First-principles data

compound & space group & method & result \\
\hline
Mo₂YF₁₁ & Ibam & r2SCAN+U shifted to the HSE06 gap & refractive index at 589 nm (along a) 1.67; refractive index at 589 nm (along b) 1.67; refractive index at 589 nm (along c) 1.63 \\
C₈H₁₁NO₇ & P-1 & r2SCAN+rVV10 shifted to the HSE06 gap & refractive index at 589 nm (at 15° from a) 1.52; refractive index at 589 nm (at 24° from b) 1.96; refractive index at 589 nm (at 49° from c) 2.04 \\